{"compound": "tetragonal Al5Cu4Mn", "space_group": "P4/mmm", "method": "PBEsol+DMFT", "Sommerfeld parameter γ [mJ/(mol K²)]": 27.73}
{"compound": "rhombohedral PuLi8O6", "space_group": "R-3", "method": "r²SCAN", "phonon entropy Sph(50 K) [J/(mol K)]": 10, "phonon entropy Sph(100 K) [J/(mol K)]": 44, "phonon entropy Sph(200 K) [J/(mol K)]": 144, "phonon entropy Sph(298 K) [J/(mol K)]": 243, "phonon entropy Sph(600 K) [J/(mol K)]": 465, "phonon entropy Sph(1000 K) [J/(mol K)]": 646}
{"compound": "tetragonal Al3Co4Ge", "space_group": "P4/mmm", "system": "-3% biaxial strain parallel to (001)", "method": "PBEsol+DMFT", "Sommerfeld parameter γ [mJ/(mol K²)]": 18.872}
{"compound": "amorphous Ge36Si17Sb16Te31", "method": "r²SCAN+rVV10", "remark": "a learned potential made the glass", "phonon entropy at 300 K [k_B per atom]": 4.75, "zero point energy EZP [meV per atom]": 29.1}
{"compound": "orthorhombic IrY5Ge2", "space_group": "Pnma", "method": "r²SCAN", "energy above the convex hull [meV per atom]": 10, "E_coh [eV/atom]": 5.32, "DOS at the Fermi level [per eV per atom]": 0.73, "γ_band [mJ/(mol K²)]": 13.84, "crystal density [g/cc]": 6.50, "formation energy with SOC [eV/atom]": -0.885}
{"compound": "orthorhombic Pt5BaSi2", "space_group": "Immm", "method": "r²SCAN", "energy above the convex hull [meV per atom]": 47, "E_coh [eV/atom]": 5.79, "DOS at the Fermi level [per eV per atom]": 0.37, "γ_band [mJ/(mol K²)]": 6.88, "crystal density [g/cc]": 13.66, "formation energy with SOC [eV/atom]": -0.785}
{"compound": "amorphous Si44H35C21 at 1.864 g/cm³", "method": "r²SCAN+rVV10", "remark": "a learned potential made the glass; the alloy has partly unmixed", "phonon entropy at 300 K [k_B per atom]": 1.48, "zero point energy EZP [meV per atom]": 139}
{"compound": "orthorhombic CdCoAsO5H", "space_group": "Pnma", "method": "r²SCAN+U", "phonon entropy Sph(50 K) [J/(mol K)]": 19.8, "phonon entropy Sph(100 K) [J/(mol K)]": 56.7, "phonon entropy Sph(200 K) [J/(mol K)]": 125.1, "phonon entropy Sph(298 K) [J/(mol K)]": 181.8, "phonon entropy Sph(600 K) [J/(mol K)]": 306.9, "phonon entropy Sph(1000 K) [J/(mol K)]": 410.4}
{"compound": "trigonal Cu5NiRh4", "space_group": "P3m1", "method": "PBEsol+DMFT", "Sommerfeld parameter γ [mJ/(mol K²)]": 45.70}
{"compound": "amorphous Al67Li20Ti13 oxide", "method": "r²SCAN+rVV10", "remark": "a learned potential made the glass", "phonon entropy at 300 K [k_B per atom]": 1.70, "zero point energy EZP [meV per atom]": 86.4}
{"compound": "tetragonal InZn3Au4Ca2", "space_group": "P-4m2", "method": "r²SCAN", "energy above the convex hull [meV per atom]": 34, "E_coh [eV/atom]": 3.00, "DOS at the Fermi level [per eV per atom]": 0.41, "γ_band [mJ/(mol K²)]": 9.6, "crystal density [g/cc]": 9.42, "formation energy with SOC [eV/atom]": -0.542}
{"compound": "orthorhombic Ga10Mg2Ca", "space_group": "Fmmm", "method": "r²SCAN", "energy above the convex hull [meV per atom]": 166, "E_coh [eV/atom]": 2.68, "DOS at the Fermi level [per eV per atom]": 0.37, "γ_band [mJ/(mol K²)]": 11.3, "crystal density [g/cc]": 5.17}
{"compound": "Sr2As3", "space_group": "Pnna", "method": "r²SCAN+rVV10", "energy above the convex hull [meV per atom]": 56, "E_coh [eV/atom]": 3.65, "DOS at the Fermi level [per eV per atom]": 0.25, "γ_band [mJ/(mol K²)]": 2.95, "crystal density [g/cc]": 4.97}
{"compound": "rhombohedral TiIn2MgO6", "space_group": "R3", "method": "r²SCAN", "isochoric heat capacity CV at T = 50 K [J/(mol K)]": 23, "isochoric heat capacity CV at T = 100 K [J/(mol K)]": 69, "isochoric heat capacity CV at T = 200 K [J/(mol K)]": 149, "isochoric heat capacity CV at T = 298 K [J/(mol K)]": 191, "isochoric heat capacity CV at T = 600 K [J/(mol K)]": 232, "isochoric heat capacity CV at T = 1000 K [J/(mol K)]": 243}
{"compound": "Na3AgU2Se6", "space_group": "C2/m", "method": "r²SCAN+rVV10", "E_coh [eV/atom]": 4.24, "DOS at the Fermi level [per eV per atom]": 0.17, "γ_band [mJ/(mol K²)]": 4.8, "crystal density [g/cc]": 6.21, "formation energy with SOC [eV/atom]": -1.345}
{"compound": "PdPt2Al", "space_group": "P4/mmm", "method": "PBEsol+DMFT", "Sommerfeld parameter γ [mJ/(mol K²)]": 8.196}
{"compound": "trigonal CoFe3Si4", "space_group": "P3", "method": "PBEsol, harmonic, at constant volume", "harmonic Cv(298 K) from PBEsol [J/(mol K)]": 166.4}
{"compound": "trigonal HgMn8Ta3", "space_group": "P3m1", "method": "PBEsol+DMFT", "Sommerfeld parameter γ [mJ/(mol K²)]": 42.49}
{"compound": "KCoTaS3", "space_group": "P21/m", "method": "r²SCAN", "energy above the convex hull [meV per atom]": 18, "E_coh [eV/atom]": 4.87, "DOS at the Fermi level [per eV per atom]": 0.16, "γ_band [mJ/(mol K²)]": 2.34, "crystal density [g/cc]": 5.09, "formation energy with SOC [eV/atom]": -1.136}
{"compound": "YRuIn", "space_group": "P21/m", "method": "r²SCAN", "energy above the convex hull [meV per atom]": 61, "E_coh [eV/atom]": 4.68, "DOS at the Fermi level [per eV per atom]": 0.61, "γ_band [mJ/(mol K²)]": 4.32, "crystal density [g/cc]": 8.00}
{"compound": "monoclinic TiW2Ta", "space_group": "Pm", "method": "PBEsol+DMFT", "Sommerfeld parameter γ [mJ/(mol K²)]": 10.632}
{"compound": "tetragonal Ga2TiMg", "space_group": "P4/mmm", "method": "PBEsol+DMFT", "Sommerfeld parameter γ [mJ/(mol K²)]": 4.352}
{"compound": "tetragonal In4ZnBa2Ge3", "space_group": "P-4m2", "method": "r²SCAN", "energy above the convex hull [meV per atom]": 76, "E_coh [eV/atom]": 3.06, "DOS at the Fermi level [per eV per atom]": 0.29, "γ_band [mJ/(mol K²)]": 6.9, "crystal density [g/cc]": 6.32}
{"compound": "tetragonal AlZnRh4Sc2", "space_group": "P4/mmm", "method": "r²SCAN", "energy above the convex hull [meV per atom]": 0.0, "E_coh [eV/atom]": 5.36, "DOS at the Fermi level [per eV per atom]": 0.32, "γ_band [mJ/(mol K²)]": 6.08, "crystal density [g/cc]": 8.34}
{"compound": "monoclinic PuMgI4", "space_group": "P2/m", "method": "r²SCAN+rVV10", "energy above the convex hull [meV per atom]": 45, "E_coh [eV/atom]": 3.16, "DOS at the Fermi level [per eV per atom]": 0.06, "γ_band [mJ/(mol K²)]": 0.90, "crystal density [g/cc]": 5.71, "formation energy with SOC [eV/atom]": -1.202}
{"compound": "orthorhombic Sn3AuNb12", "space_group": "Pmmm", "method": "r²SCAN", "energy above the convex hull [meV per atom]": 12, "E_coh [eV/atom]": 5.84, "DOS at the Fermi level [per eV per atom]": 1.27, "γ_band [mJ/(mol K²)]": 48.0, "crystal density [g/cc]": 9.40, "formation energy with SOC [eV/atom]": -0.200}
{"compound": "trigonal InSr3Li2", "space_group": "P-3m1", "method": "r²SCAN", "energy above the convex hull [meV per atom]": 19, "E_coh [eV/atom]": 2.04, "DOS at the Fermi level [per eV per atom]": 0.72, "γ_band [mJ/(mol K²)]": 10.20, "crystal density [g/cc]": 3.04}
{"compound": "Sc2Pt2Ga", "space_group": "C2/c", "method": "r²SCAN", "energy above the convex hull [meV per atom]": 76, "E_coh [eV/atom]": 5.59, "DOS at the Fermi level [per eV per atom]": 0.56, "γ_band [mJ/(mol K²)]": 6.55, "crystal density [g/cc]": 10.17, "formation energy with SOC [eV/atom]": -1.132}
{"compound": "GaTaO4", "space_group": "C2/m", "method": "r²SCAN", "isochoric heat capacity CV at T = 50 K [J/(mol K)]": 14.4, "isochoric heat capacity CV at T = 100 K [J/(mol K)]": 45.0, "isochoric heat capacity CV at T = 200 K [J/(mol K)]": 88.2, "isochoric heat capacity CV at T = 298 K [J/(mol K)]": 111.0, "isochoric heat capacity CV at T = 600 K [J/(mol K)]": 136.8, "isochoric heat capacity CV at T = 1000 K [J/(mol K)]": 144.6}
{"compound": "defect chalcopyrite HgGa2S4", "space_group": "I-4", "method": "r²SCAN", "isochoric heat capacity CV at T = 50 K [J/(mol K)]": 49.0, "isochoric heat capacity CV at T = 100 K [J/(mol K)]": 92.4, "isochoric heat capacity CV at T = 200 K [J/(mol K)]": 140.7, "isochoric heat capacity CV at T = 298 K [J/(mol K)]": 157.5, "isochoric heat capacity CV at T = 600 K [J/(mol K)]": 170.1, "isochoric heat capacity CV at T = 1000 K [J/(mol K)]": 172.9}
{"compound": "monoclinic PtCa2Si2", "space_group": "C2/m", "method": "r²SCAN", "energy above the convex hull [meV per atom]": 100, "E_coh [eV/atom]": 4.62, "DOS at the Fermi level [per eV per atom]": 0.39, "γ_band [mJ/(mol K²)]": 4.60, "crystal density [g/cc]": 5.28, "formation energy with SOC [eV/atom]": -0.777}
{"compound": "rhombohedral perovskite GaLaO3", "method": "r²SCAN", "isochoric heat capacity CV at T = 50 K [J/(mol K)]": 17.5, "isochoric heat capacity CV at T = 100 K [J/(mol K)]": 45.5, "isochoric heat capacity CV at T = 200 K [J/(mol K)]": 83.0, "isochoric heat capacity CV at T = 298 K [J/(mol K)]": 100.5, "isochoric heat capacity CV at T = 600 K [J/(mol K)]": 117.5, "isochoric heat capacity CV at T = 1000 K [J/(mol K)]": 122.0}